First-principles data

At the r²SCAN level, ClO4Sc3 (Cmcm) shows a unit cell volume (32 atoms) of 440.6 Å³.
According to HSE03, Ag4GeZn2 (Cmmm) has a unit cell volume (14 atoms) of 248.8 Å³.
According to GGA-PBEsol, ordered CdS0.8Te0.2 (I-4m2) has a volume of the unit cell (20 atoms) of 528.1 Å³.
According to r²SCAN+rVV10, PuSe3Th2 (P-3m1) has a unit cell volume of 154.6 Å³, a number of formula units Z of 1 and a volume per atom of 25.77 Å³.
At the r²SCAN+U level, Fe3O16V5 (P2) shows a unit cell volume of 237.8 Å³ and a number of formula units Z of 1.
According to PET-MAD-S 1.6 (machine-learned potential), Au2CdGeSe3Te (Cm) has a volume of the unit cell of 427.4 Å³, a number of atoms in the cell of 16 and a volume per atom of 26.71 Å³.
According to OFR2, AlAuGe2V4 (P-6m2) has a volume of the conventional unit cell (Z = 1) of 115.1 Å³.
At the LAK level, BaO9Si3Ti (P-6c2) shows a unit cell volume (Z = 2) of 378.6 Å³.
At the r²SCAN level, cesium selenide (Pnma) shows a volume of the unit cell (Z = 4) of 537.8 Å³.
At the r²SCAN level, RuO3 (Pm-3m) shows a cell volume V of 51.24 Å³ and a number of formula units Z of 1.
According to GGA-PBEsol, Al2As2GaSb (P3m1) has a cell volume V (Z = 1) of 149.5 Å³ and a volume per atom of 24.91 Å³.
At the rVV10 level, zirconium ditelluride (R-3m) shows a volume of the conventional unit cell (hexagonal axes, 9 atoms) of 291.4 Å³.
According to HSEsol, CuInMg2S4 (I-42m) has a unit-cell volume (16 atoms) of 344.8 Å³ and a volume per atom of 21.55 Å³.
According to MACE-MPA-0 (machine-learned potential), AsCa2Cs2P (P4mm) has a unit cell volume of 210.9 Å³ and a number of formula units Z of 1.
At the GFN1-xTB (tight binding) level, Ag4Br8CdHg (Amm2) shows a conventional cell volume of 940.8 Å³ and a number of formula units Z of 2.
According to GGA-PBEsol, chalcopyrite GeSb2Zn has a cell volume V of 449.3 Å³, a number of formula units Z of 4 and a volume per atom of 28.08 Å³.